Simulation summary

| compound | symmetry | functional | result |
|---|---|---|---|
| RbAu3Se2 | No. 164 | PBEsol | cell volume 168.0 Å³; number of atoms in the cell 6 |
| RbHI2 | No. 140 | PBEsol | cell volume 585.5 Å³; number of atoms in the cell 16 |
| Ba2SrPbTe3S | Pm | vdW-DF-cx | volume of the conventional unit cell (8 atoms) 292.7 Å³ |
| Li2TiF6 | No. 136 | r2SCAN+rVV10 | cell volume (18 atoms) 186.3 Å³ |
| Y2RuNiGe4 | No. 38 | r2SCAN | unit cell volume (Z = 2) 294.9 Å³; volume per atom 18.43 Å³ |
| CrMoPt2Pd2 | No. 25 | PBEsol | unit cell volume 169.6 Å³; number of formula units Z 2; volume per atom 14.14 Å³ |
| PtSi2C2Sn | No. 156 | PET-MAD-S 1.6 (machine-learned potential) | cell volume V (Z = 1) 81.95 Å³; volume per atom 13.66 Å³ |
| Zr2PtS6 | No. 12 | PET-OMat-S+D3(BJ) (machine-learned potential) | cell volume V 376.3 Å³; number of atoms in the cell 18; volume per atom 20.91 Å³ |